Formula	Symmetry	Method	Result
ScVO4 (scandium vanadium oxide)	No. 13	PET-OMAD-S+D3(BJ) (machine-learned potential)	lowest zone-center optical phonon frequency (negative if imaginary) 135.5 cm^-1; orientation-averaged phonon thermal conductivity at 300 K 5.653 W/(m·K); isotropic average of the lattice thermal conductivity tensor at 300 K in the absence of isotopic disorder 5.655 W/(m·K)
Co3Ru	P63/mmc	r2SCAN	reflectivity at 450 nm 69 %; reflectivity at 550 nm 63 %; reflectivity at 633 nm 65 %; reflectivity at 650 nm 66 %